Q: What does HSE12s give for Ge replacing Nb in cubic perovskite NbBaO₃ (Ge doping level: 12.5%)?
A: The N(E) within ~0.4 eV of EF is 0.220 states/eV per atom.

Task: estimate the LDA result for tantalum disilicide [#62].
Answer: N(E) within ~0.4 eV of EF 0.442 states/eV per atom

Q: What does SOGGA11 give for Ru replacing Co in Ni₄Pt₅Co₄ [#2] (1 out of 8)?
A: The N(E) within ~0.4 eV of EF is 1.340 states/eV per atom, the spin polarization near EF is -41.63 %, the net spin magnetic moment per cell is 21.14 Bohr magnetons and the largest single-site spin moment (m_max) is 1.876 Bohr magnetons.

Task: estimate the r2SCAN-L result for Al3N2P [P3m1] (+3% shear strain between [0001] and [11-20]).
Answer: N(E) within ~0.4 eV of EF 0.036 states/eV per atom, strain energy per atom 2.446 meV atom⁻¹ and τ_shear 2.042 GPa

Task: estimate the r2SCAN+rVV10 result for a neutral vacancy on the Mn sublattice in MnCu₄Se₄ [#121] (supercell of 36 atoms).
Answer: N(E) within ~0.4 eV of EF 0.565 states/eV per atom, spin polarization near EF 25.57 %, net spin magnetic moment per cell 9.893 Bohr magnetons and largest single-site spin moment (m_max) 3.927 Bohr magnetons

Task: estimate the PBEsol result for Pb₅S₆ [#12] (lattice parameters set to Sn₅S₆ values).
Answer: N(E) within ~0.4 eV of EF 0.427 states/eV per atom

Q: What does PBEsol give for Sc replacing Fe in Heusler GaCo₂Fe (1 out of 8)?
A: The N(E) within ~0.4 eV of EF is 0.478 states/eV per atom, the spin polarization near EF is 2.36 %, the net spin magnetic moment per cell is 35.14 Bohr magnetons and the largest single-site spin moment (m_max) is 2.797 Bohr magnetons.

Task: estimate the r2SCAN result for a neutral vacancy on the Al sublattice (site 2 of 5) in Al₉CoMo₂ [#1] (supercell of 36 atoms).
Answer: N(E) within ~0.4 eV of EF 0.482 states/eV per atom

Q: What does MS-PBEl give for Ti8Al2C3N3 [P3m1]?
A: The N(E) within ~0.4 eV of EF is 0.404 states/eV per atom.

Q: What does HSE12s give for Ru replacing Co (next to 6 Co, 2 Ir and 4 W) in Co₂IrW [#40] (1 out of 16)?
A: The N(E) within ~0.4 eV of EF is 0.392 states/eV per atom, the spin polarization near EF is 27.55 %, the net spin magnetic moment per cell is 25.67 Bohr magnetons and the largest single-site spin moment (m_max) is 2.215 Bohr magnetons.

Q: What does WC give for Mo₉W₂Nb [#71] (+1.5% isotropic strain within the (010) plane)?
A: The N(E) within ~0.4 eV of EF is 0.598 states/eV per atom.

Task: estimate the r2SCAN+rVV10 result for Pt₅Ni₃Si₈Ge₈ [#139].
Answer: N(E) within ~0.4 eV of EF 0.324 states/eV per atom

Task: estimate the N12 result for GaPt₉Hf₂ [#123].
Answer: N(E) within ~0.4 eV of EF 0.393 states/eV per atom

Q: What does PBEsol give for BaPdAgBi2 [P4/nmm]?
A: The N(E) within ~0.4 eV of EF is 0.365 states/eV per atom.

Task: estimate the PBEsol result for Al₄Cu₂NiRh [#38].
Answer: N(E) within ~0.4 eV of EF 0.302 states/eV per atom

Q: What does OFR2 give for Al₇Ga₅ [#12]?
A: The N(E) within ~0.4 eV of EF is 0.399 states/eV per atom.

Task: estimate the HISS result for a neutral interstitial H atom in In₃Te [#166] (supercell of 28 atoms).
Answer: N(E) within ~0.4 eV of EF 0.334 states/eV per atom

Task: estimate the PBEsol result for PdCo₂Se₄ [#12].
Answer: N(E) within ~0.4 eV of EF 0.667 states/eV per atom, G_Hill 34.54 GPa, VRH Young's modulus 92.81 GPa, highest zone-center phonon frequency of the computed cell 256.6 cm⁻¹, ΔH_mix relative to Pd₃Se₄ (C2/m) and Co₃Se₄ (C2/m) -0.844 meV atom⁻¹ and polycrystalline Poisson's ratio ν (Hill average) 0.344

Q: What does r2SCAN give for a neutral vacancy on the Ni sublattice (site 4 of 4) in Al₆Ni₄CoRh [#25] (supercell of 24 atoms)?
A: The N(E) within ~0.4 eV of EF is 0.386 states/eV per atom, the spin polarization near EF is 2.02 % and the largest single-site spin moment (m_max) is 1.051 Bohr magnetons.

Q: What does PBEsol give for a neutral Pd-on-Ni antisite in Ni₂Pd₉Te [#123] (supercell of 24 atoms)?
A: The N(E) within ~0.4 eV of EF is 1.297 states/eV per atom, the spin polarization near EF is -25.08 % and the largest single-site spin moment (m_max) is 0.791 Bohr magnetons.

Task: estimate the SCAN result for PtBaN [#131].
Answer: N(E) within ~0.4 eV of EF 0.283 states/eV per atom

Task: estimate the r2SCAN result for a neutral Al-on-In antisite in MgInAl [P4/nmm] (54-atom cell) (remark: doubtful).
Answer: N(E) within ~0.4 eV of EF 0.441 states/eV per atom

Task: estimate the PBEsol result for Sn₃Ge₄C [#156].
Answer: N(E) within ~0.4 eV of EF 0.165 states/eV per atom

Q: What does r2SCAN give for SnAg₂AsS₄ [#1]?
A: The N(E) within ~0.4 eV of EF is 0.367 states/eV per atom.